compound	method	remark	result
Sn(100)/Pt2Si(112)	r2SCAN+rVV10	-	spacing 2.21 Å
Rh(001)/Mg-terminated KMgF3(001)	r2SCAN+rVV10	-	spacing 2.51 Å
Cu(001)/BP(110)	r2SCAN+rVV10	-	spacing 1.85 Å
Au(001) on SrF2(111) (fluorite structure)	r2SCAN+rVV10	-	spacing 2.68 Å
CuPd(110)/SnO2(110)	r2SCAN+rVV10	-	spacing 1.65 Å
Ru(0001)/tetragonal zirconia-type ZrO2(101)	r2SCAN+rVV10	-	spacing 1.60 Å
Nb(110)/Ni2Si(100)	r2SCAN+rVV10	-	spacing 1.73 Å
Ru(0001)/YTaO4(010)	r2SCAN+rVV10	-	spacing 2.09 Å
Hf(0001)/polar orthorhombic hafnia-type ZrO2(110)	r2SCAN+rVV10	-	spacing 1.11 Å
Rh(001)/Ca-terminated CaZrO3(010)	r2SCAN+rVV10	-	spacing 2.29 Å
Ni(001)/WO3(010)	r2SCAN+rVV10	-	spacing 1.40 Å
Ag(001)/CaF2(111)	r2SCAN+rVV10	-	spacing 2.65 Å
NiAl(110) on NbN(110) (rock salt structure)	r2SCAN+rVV10	-	spacing 1.90 Å
Rh(111)/CuAlO2(01−12)	r2SCAN+rVV10	-	spacing 2.04 Å
Sn(100) on ZrO2-ended BaZrO3(001) (cubic perovskite structure)	r2SCAN+rVV10	-	spacing 2.56 Å
TaN(100)/monolayer antimonene	r2SCAN+rVV10	the sheet didn't stay whole	spacing 2.771 Å; work function of the contact 3.143 eV; change of vacuum level on adding the sheet 0.871 eV
RuAl(110)/KCl(001)	r2SCAN+rVV10	-	spacing 2.92 Å
Fe(110)/NaCl(110)	r2SCAN+rVV10	-	spacing 2.52 Å
K(110)/Pb-terminated PbTiO3(100)	r2SCAN+rVV10	-	spacing 2.48 Å
Cu(001)/SnO2-terminated BaSnO3(001)	r2SCAN+rVV10	-	spacing 1.81 Å
Ru(0001)/ZnO(11−20)	r2SCAN+rVV10	-	spacing 2.09 Å
Ni(111)/ZnF2(110)	r2SCAN+rVV10	-	spacing 1.91 Å
NiAl(110) on SiC(110) (zinc blende structure)	r2SCAN+rVV10	-	spacing 1.80 Å
Bi(0001)/Sn-terminated CaSnO3(010)	r2SCAN+rVV10	-	spacing 2.30 Å
K(110)/LaScO3(100)	r2SCAN+rVV10	-	spacing 2.50 Å
Pb(111)/ZnO(10−10)	r2SCAN+rVV10	-	spacing 2.42 Å
Ag(001)/LaAlO3(10−14)	r2SCAN+rVV10	-	spacing 2.14 Å
Ag(111)/polar orthorhombic hafnia-type ZrO2(110)	r2SCAN+rVV10	-	spacing 2.33 Å
Al(001)/layered boron nitride-type BN(0001)	r2SCAN+rVV10	-	spacing 3.87 Å
V(110)/NaF(001)	r2SCAN+rVV10	-	spacing 2.43 Å